crystal; space group; theory; result
Ca2Sn3; Immm; DFT-HSE06; unit-cell volume (Z = 2) 297.5 Å³
Mo5N6; P6_3/mcm; DFT-r2SCAN; "volume of the unit cell (22 atoms) 229.2 Å³; volume per atom 10.42 Å³"
Cu2SiO4; P4_2/mcm; r²SCAN+U; "conventional cell volume (14 atoms) 155.0 Å³; volume per atom 11.07 Å³"
VSbO5; C2/c; r²SCAN+U; unit cell volume (28 atoms) 385.6 Å³
Ni3OsO6; R3; r²SCAN+U; conventional cell volume (hexagonal axes, Z = 3) 303.6 Å³
Pd2GaSb; Pmn2_1; DFT-PBEsol; volume of the conventional unit cell (8 atoms) 139.4 Å³
ScSe2; C2/m; DFT-PBEsol; "unit cell volume 278.4 Å³; number of formula units Z 4"
MgBeH4; I4_1/amd; DFT-r2SCAN; "unit cell volume 196.8 Å³; number of formula units Z 4"
SrMg2P2O8; P-3; DFT-HSE06; "unit cell volume (13 atoms) 186.9 Å³; volume per atom 14.38 Å³"
Sn3SiC4; P-43m; DFT-PBE; "conventional cell volume (8 atoms) 117.8 Å³; volume per atom 14.72 Å³"
Sc4Au2HgAl; C2/m; PET-MAD-S 1.6 (machine-learned potential); unit cell volume (Z = 2) 319.7 Å³
TaRh2B4; Immm; SOGGA11; "unit cell volume (Z = 2) 135.7 Å³; volume per atom 9.691 Å³"
ScAg3C; Pm-3m; MACE-MPA-0 (machine-learned potential); unit cell volume (5 atoms) 85.02 Å³
A-type Y2O3; P-3m1; PET-OMat-S (machine-learned potential); unit-cell volume (Z = 1) 68.74 Å³
Ru3Ge; Pm-3m; DFT (LDA); unit-cell volume (Z = 1) 53.61 Å³
MgZrNi2; Fm-3m; PET-OMat-S (machine-learned potential); "unit-cell volume 242.9 Å³; number of atoms in the cell 16"